* NaHgBiBr3Cl3 (space group P1): PBEsol formation energy -1.02 eV per atom
* Cu2SiO3(110) surface (space group Cmc21), 14.0 Å film: r2SCAN surface ionization energy 5.88 eV
* Y8GaAl2 (space group C2/m): r2SCAN number of electrons in occupied 4d states per Y atom 2.0, DOS-weighted average of E − EF over occupied Y 4d states -1.23 eV, number of electrons in occupied 4s states per Ga atom 1.2, DOS-weighted average of E − EF over occupied Ga 4s states -6.40 eV, number of electrons in occupied 4p states per Ga atom 2.5, DOS-weighted average of E − EF over occupied Ga 4p states -1.77 eV
* YZrNi2 (space group P21/m): r2SCAN Vzz(Y) 4.31 ×10²¹ V/m², EFG asymmetry (Y) 0.76, Vzz(Zr) -3.33 ×10²¹ V/m², EFG asymmetry (Zr) 0.84, Zr quadrupolar coupling magnitude 14.2 MHz, frequency of the uppermost Zr NQR line 3.85 MHz
* La3Pt2Ge4 (space group C2/m): r2SCAN elastic stiffness constant C46 -0.8 GPa
* Sc12Fe6In (space group Im-3): r2SCAN plasma frequency ωp 1.64 eV, √⟨v_F²⟩ 1.49 ×10⁵ m/s, ρλ 29.7 ×10⁻¹⁶ Ω m², spin polarization P of the electric current 13 %
* MoRuCo (space group Amm2), -0.5% biaxial strain in the (001) plane: MACE-MPA-0 (machine-learned potential) E(ε) − E(0) 0.972 meV/atom, mean in-plane normal stress in the tension-positive convention -2.316 GPa
* ZrSe2 (space group P63mc): r2SCAN ordinary index of refraction no (E ⊥ c) 3.524, nc 2.400
* ordered Fe3Sn0.5Ge0.5 (space group P4/mmm), on the lattice of Fe6GaGe: r2SCAN magnetic moment 1.88 Bohr magnetons per atom
* orthorhombic BaZn2As2, vacant barium site (Va_Ba), in the growth that favours it most: r2SCAN with HSE06 band edges formation energy E_f of the defect with charge 0 for a Fermi level at the top of the valence band 0.73 eV, formation energy E_f of the defect with charge -1 for a Fermi level at the top of the valence band 0.74 eV, formation energy E_f of the defect with charge -2 for a Fermi level at the top of the valence band 0.78 eV
* melt-quenched amorphous La0.58Zr0.42Ox: r2SCAN+rVV10 (remark: a learned potential made the glass) isochoric specific heat capacity from harmonic phonons at 100 K 0.175 J g⁻¹ K⁻¹, isochoric specific heat capacity from harmonic phonons at 150 K 0.255 J g⁻¹ K⁻¹, isochoric specific heat capacity from harmonic phonons at 200 K 0.311 J g⁻¹ K⁻¹, isochoric specific heat capacity from harmonic phonons at 250 K 0.350 J g⁻¹ K⁻¹, isochoric specific heat capacity from harmonic phonons at 300 K 0.377 J g⁻¹ K⁻¹, isochoric specific heat capacity from harmonic phonons at 400 K 0.409 J g⁻¹ K⁻¹
* ordered Hf0.5Zr0.5Br2Cl (space group C2): LDA calculated bandgap 0.00 eV